| compound | symmetry | system | theory | remark | result |
|---|---|---|---|---|---|
| tetragonal intermetallic Pd8Sn | I4/mmm | - | DFT-r2SCAN | - | Vzz at the Sn nucleus 1.29 ×10²¹ V/m²; EFG asymmetry parameter η at the Sn site 0.00 |
| YAg3In2 | P-3m1 | - | DFT-r2SCAN | - | width of the hyperbolic energy window 0.00 eV; C*ab 5; L* value 82; color coordinate a* 1; b* (yellowness/blueness) 5; minimum plasma energy over polarizations 4.92 eV |
| orthorhombic intermetallic Ta6VW5 | Immm | - | DFT-r2SCAN | - | Ta 5d PDOS per atom integrated over occupied states 4.0; occupied Ta 5d band center relative to the Fermi level -2.12 eV; V 3d PDOS per atom integrated over occupied states 3.8; occupied V 3d band center relative to the Fermi level -1.48 eV; W 5d PDOS per atom integrated over occupied states 5.0; occupied W 5d band center relative to the Fermi level -2.03 eV |
| rhombohedral thallium gadolinium sulfide (TlGdS2) | R-3m | - | r2SCAN+rVV10 and HSE06 | - | highest infrared-active longitudinal optical mode frequency 286 cm-1 |
| orthorhombic lithium europium oxide (LiEuO2) | Pnma | (100) surface plane, 5.6 Å thick film | DFT-PBEsol | - | magnetic moment 1.50 μ_B/atom |
| monoclinic thallium technetium bromide (TlTcBr6) | C2/m | - | r2SCAN+rVV10 shifted to the HSE06 gap | - | 589 nm refractive index along an indicatrix axis inclined at 52° to a 0.76; index of refraction for b-polarized light (589 nm) 2.34; refractive index (589 nm, 33° from c) 3.21 |
| orthorhombic bismuth scandium telluride (BiScTe3) | Pnma | - | r2SCAN+rVV10 | - | modulus of rigidity (G) 15 GPa; Young's modulus E 39 GPa |
| Nd3GaO6 | Cmc21 | at 600 K | DFT-r2SCAN | - | phonon frequency below which 50% of the heat is carried 50 cm-1; phonon frequency below which 90% of the heat is carried 144 cm-1 |
| B in the Mo matrix (T = 600 K) | - | - | DFT-r2SCAN | - | GB segregation free energy -3.195 eV; GB segregation energy at the energetically preferred site -3.910 eV; change in crystal volume due to one solute atom 9.772 Å³ |
| monoclinic lutetium titanium oxide (Lu2Ti4O11) | C2/c | interstitial O | DFT-HSE06 | further charges may be stable | E(2+/4+) - E_VBM 1.03 eV; E_CBM - E(2+/4+) 3.78 eV; E(0/2+) - E_VBM 1.13 eV; E_CBM - E(0/2+) 3.68 eV; E(2-/0) - E_VBM 2.87 eV; E_CBM - E(2-/0) 1.94 eV |
| orthorhombic Cd3S2Te | Imm2 | - | DFT-PBEsol | - | heat of formation -0.53 eV/atom |
| In7AlAs8 | F-43m | O on As's site, site 16e at 0.88 0.88 0.88, in the growth that favours it most | r2SCAN+rVV10 with HSE06 band edges | further charges may be stable | ΔEf(q = +1) with the Fermi energy at the VBM 2.92 eV; ΔEf(q = 0) with the Fermi energy at the VBM 3.61 eV |